Simulation summary

compound  symmetry  method  magnetic moment [μB per formula unit]
WMo  Cmme  PBEsol  0.00